Computed values

We ran r2SCAN+rVV10 on VIBr₂ (Ama2, #40) and found that its density is 4.60 g/cm³, its cohesive energy is 3.32 eV/atom and its states at Fermi level is 0.127 per eV per atom.

We ran hybrid DFT (HSE06) on platinum(IV) oxide (Fd3̄m, #227) and found that its formation energy is -0.44 eV per atom. In the lab, PtO2 (phase not stated) shows a formation enthalpy of -133.3 kJ/mol.